{"formula": "Cd2AgNa2O2F3", "sg": "P4/nmm", "xc": "DFT-HSE06", "calculated band gap [eV]": 1.36}
{"formula": "3R-MoTe2", "sg": "R3m", "case": "free-standing 2D crystal, 1 layer", "xc": "DFT (LDA)", "calculated band gap [eV]": 1.02, "experiment": "MoTe2 (phase not stated): optical gap = 1.1 eV (monolayer, A-exciton energy)"}
{"formula": "natroxalate (Na2C2O4)", "xc": "DFT-HSE06", "calculated band gap [eV]": 5.19}
{"formula": "Na2HgO2", "sg": "I4/mmm", "xc": "GLLB-SC", "calculated band gap [eV]": 3.97}
{"formula": "Zn5Ca", "sg": "P6/mmm", "xc": "DFT-PBE", "calculated band gap [eV]": 0.00}
{"formula": "LiNaSO4", "sg": "P31c", "xc": "DFT-r2SCAN", "calculated band gap [eV]": 5.63}
{"formula": "GeO2", "sg": "I4_1/amd", "xc": "DFT (LDA)", "calculated band gap [eV]": 2.29, "experiment": "GeO2 (rutile, P42/mnm): optical gap = 5.35 eV (direct-allowed transition)"}
{"formula": "(11-20)-oriented InScO3 surface", "sg": "R3c", "case": "10.8 Å film", "xc": "HSE03", "calculated band gap [eV]": 3.26}
{"formula": "chalcopyrite SnZnAs2", "xc": "DFT (LDA)", "calculated band gap [eV]": 0.00, "experiment": "band gap = 0.73 eV (chalcopyrite, 300 K)"}
{"formula": "SiSn", "sg": "P6_3mc", "xc": "DFT-PBEsol", "remark": "doubtful: the gap is so narrow that the bands may be crossed or inverted", "calculated band gap [eV]": 0.11}
{"formula": "BaPdS2", "sg": "Cmcm", "xc": "DFT-HSE06", "calculated band gap [eV]": 1.16}
{"formula": "PbB2O3F2", "sg": "P31m", "xc": "DFT-HSE06", "calculated band gap [eV]": 6.73}